- c-In<sub>2</sub>O<sub>3</sub>, N<sub>O</sub>-Mg<sub>In</sub> complex: PBE0 (remark: the host may rearrange around Mg_In–N_O(+4)) metastable transition level ε(4+/3+) measured from the VBM 1.38 eV
- wurtzite AlN, O<sub>N</sub>-O<sub>N</sub> complex: HSE06 metastable transition level ε(1-/2-) measured from the VBM 5.43 eV, metastable transition level ε(1-/2-) measured down from the CBM 0.16 eV